Computed values

Task: estimate the r²SCAN + SOC result for electrons in CaB12H12 in C2/c.
Answer: Seebeck coefficient α for a doping density of 1e+18/cm³ at 300 K -447 uV/K, Seebeck coefficient α for a doping density of 1e+19/cm³ at 300 K -253 uV/K and Seebeck coefficient α for a doping density of 1e+20/cm³ at 300 K -94 uV/K

Q: What does PBEsol give for SnSbAs2 in Cm?
A: The cell volume per atom is 24.2 Å3/atom.

Q: What does PET-OMat-S+D3(BJ) (machine-learned potential) give for lithium hexachlorohafnate (Li2HfCl6) in R-3 (uniaxial [11-20] strain of -3%)?
A: The cell volume per atom is 21.7 Å3/atom.

Task: estimate the r2SCAN result for BaP10 in Cmc21.
Answer: high-frequency dielectric constant 8.72, ε_ionic 3.90, index of refraction (n) 2.95, optical anisotropy Δn 0.475, normal-incidence reflectivity from ε∞ 0.244 and high-frequency polarizability α∞ 43.4 Å³ per formula unit

Q: What does r2SCAN give for Ti6NiAl2 in P-62m?
A: The elastic tensor component C11 is 234 GPa, the elastic tensor component C12 is 94.7 GPa, the elastic tensor component C13 is 73.4 GPa, the elastic tensor component C33 is 224 GPa and the elastic tensor component C44 is 74.7 GPa.

Q: What does r2SCAN give for Ag3Al in Pmmn?
A: The heat of formation is -0.03 eV/atom.

Q: What does r2SCAN give for PdPbF6 in R-3 (-1% biaxial strain parallel to (0001)) (remark: doubtful: two programs disagree under PBEsol)?
A: The cell volume per atom is 15.3 Å3/atom.

Task: estimate the r2SCAN result for RbBe2InF8 in C2/m.
Answer: hole effective mass at 3° from [10−1] 10 mₑ, hole effective mass along [010] 27 mₑ and hole effective mass at 3° from [101] 29 mₑ

Task: estimate the r2SCAN result for a (100) slab of DyCoC in P42/mmc (terminated by Dy2C over Co2C).
Answer: WF 3.41 eV

Task: estimate the HSE06 result for F on O's site next to a vacancy of Ge in alpha-quartz GeO2 in P3121 (remark: a lower state of F_O–v_Ge(+2) may be missing; F_O–v_Ge can rearrange into a lower defect; shallow levels aren't counted).
Answer: highest stable charge state 2 e

Q: What does r2SCAN give for Ti3GaO in Cmcm?
A: The Ti 3d electron count per atom (filled states) is 2.8, the centroid of the occupied Ti 3d PDOS (EF = 0) is -1.84 eV, the Ga 4s electron count per atom (filled states) is 1.2, the centroid of the occupied Ga 4s PDOS (EF = 0) is -7.09 eV, the Ga 4p electron count per atom (filled states) is 2.6 and the centroid of the occupied Ga 4p PDOS (EF = 0) is -2.65 eV.

Q: What does r2SCAN give for Sr3Ti2O5F4 in I4/mmm?
A: The average QTAIM atomic volume of Sr is 15.9 Å3, the average QTAIM atomic volume of Ti is 6.7 Å3, the average QTAIM atomic volume of O is 13.1 Å3 and the average QTAIM atomic volume of F is 12.2 Å3.

Q: What does r²SCAN + SOC give for MgCd2O3 in Cc (remark: The undoped crystal's own electrons and holes change the coefficient by 10 μV/K or more up to 10¹⁸ per cm³ at 900 K, and the second set's often at heavier doping and lower temperature too. Those values hang on the gap, and on giving electrons and holes the same relaxation time. r2SCAN usually makes a gap too narrow. HSE06 gives these bands a gap of 2.01 eV)?
A: The intrinsic Seebeck coefficient along the direction of highest electrical conductivity at 600 K is -741 uV/K, the intrinsic Seebeck coefficient along the direction of highest electrical conductivity at 900 K is -501 uV/K, the undoped Seebeck coefficient along the second-best conducting direction at 600 K is -733 uV/K, the undoped Seebeck coefficient along the second-best conducting direction at 900 K is -484 uV/K, the intrinsic S at T = 600 K along the principal axis with the smallest σ is -779 uV/K and the intrinsic S at T = 900 K along the principal axis with the smallest σ is -519 uV/K.

Task: estimate the r2SCAN result for Ra2LaTaO6 in C2/m.
Answer: density ρ 8.60 g/cm³

Task: estimate the r2SCAN result for InGaAl2O6 in C2/c.
Answer: shear modulus 66 GPa and Young's modulus 168 GPa

Task: estimate the r²SCAN+rVV10 result for Sr9Sb3N2 in P-3m1.
Answer: shear modulus 28.3 GPa, Young's modulus 68.7 GPa, Poisson's ratio (μ) 0.21, density ρ 4.62 g/cm³, bulk modulus B 40.0 GPa and A^U 0.18

Q: What does r2SCAN give for ScFeAl in Imma?
A: The magnetization M is 0.55 μB/atom.

Q: What does r²SCAN+rVV10 give for VMo3Se8 in P-6m2?
A: The average phonon frequency ⟨ω⟩ is 201 cm-1, the TD derived from the average phonon frequency is 386 K, the largest gap in the phonon spectrum is 7 cm-1, the zero-point vibrational energy is 37.4 meV per atom and the cv at 298 K is 0.283 kJ/(kg K).

Q: What does r²SCAN+rVV10 give for KNiPuSe3 in P21/m?
A: The magnetization M is 0.00 μB/atom.

Task: estimate the r²SCAN+rVV10 result for CsHoCoSe3 in Cmcm (calculated at 300 K).
Answer: median phonon mean free path for heat conduction 16 nm, median group velocity of heat-carrying phonons 1.5 km s⁻¹ and thermal-conductivity-weighted median phonon lifetime 11 ps

Task: estimate the r²SCAN+rVV10 result for MgAl2Te2Se2 in P1.
Answer: calculated VBM–CBM gap 2.67 eV

Task: estimate the r2SCAN result for As2Te2O9 in Cc.
Answer: elastic tensor component C44 36.1 GPa, elastic tensor component C55 36.5 GPa, elastic tensor component C66 35.7 GPa, elastic tensor component C15 -15.9 GPa, elastic tensor component C25 -3.4 GPa and elastic tensor component C35 -2.8 GPa

Task: estimate the r2SCAN result for Sc7Cu2Se2 in Imm2.
Answer: Drude plasma energy ħΩ_p 2.16 eV, rms electron group velocity at EF 2.28 ×10⁵ m/s, λ × ρ0 26.4 ×10⁻¹⁶ Ω m², smallest intraband plasma frequency 1.01 eV, ωp,max 3.41 eV and ρ × λ (best axis) 11.2 ×10⁻¹⁶ Ω m²

Q: What does r2SCAN give for Nb3Ru in P4/mmm?
A: The shear modulus is 84 GPa and the Young's modulus is 222 GPa.

Q: What does r2SCAN give for Li2BaCd4 in I4/mmm?
A: The heat of formation is -0.29 eV/atom.

Q: What does r2SCAN give for the (103) surface of CaMg5MnO8 in Immm (remark: may be polar)?
A: The surface energy is 1.77 J/m^2.

Task: estimate the B3PW91 result for Bi substituting for Se in BeZnSeTe in R3m (1 in 7).
Answer: calculated largest energy gap near the Fermi level 1.257 eV, total spin magnetic moment of the cell 1 μ_B and maximum site-projected spin moment 0.243 μ_B

Q: What does r²SCAN with HSE06 band edges give for Si vacancy in chalcopyrite MgSiAs2 in I-42d (remark: further charges may be stable)?
A: The E_ZPL (electron capture, initial charge +1) is 1.23 eV, the lattice relaxation energy for electron capture by the +1 charge state is 0.56 eV, the mean phonon energy ħω for electron capture at q = +1 is 23 meV, the lower bound on the electron–phonon coupling strength (Huang–Rhys S) for electron capture at defect charge +1 is 24.4, the classical nonradiative multiphonon (NMP) barrier for electron capture in charge state +1 is 0.20 eV and the luminescence band maximum for radiative capture of an electron by the defect with charge +1 is 0.67 eV.

Task: estimate the r²SCAN+U+rVV10 result for CsTlFe2Cl6 in C2/c.
Answer: average QTAIM charge of Cs 0.88 e, average QTAIM charge of Tl 0.73 e, average QTAIM charge of Fe 1.33 e and average QTAIM charge of Cl -0.71 e

Q: What does r²SCAN with HSE06 band edges give for F on O's site in alpha-AgGaO2 in R-3m (remark: further charges may be stable)?
A: The ε(+/0) − Ev is 1.98 eV and the Ec − ε(+/0) is 0.04 eV.

Task: estimate the r2SCAN result for ferroelectric orthorhombic hafnium dioxide.
Answer: mean Hf on-site force constant 362 N/m and mean O on-site force constant 230 N/m

Q: What does r²SCAN+U give for potassium copper phosphate (KCuPO4) in Pbca?
A: The average QTAIM charge of K is 0.89 e, the average QTAIM charge of Cu is 1.25 e, the average QTAIM charge of P is 3.85 e and the average QTAIM charge of O is -1.50 e.